Compound	Symmetry	Method	Calculated smallest direct gap [eV]
AlTaO$_4$ (aluminum tantalum oxide)	C2/m	r2SCAN	4.98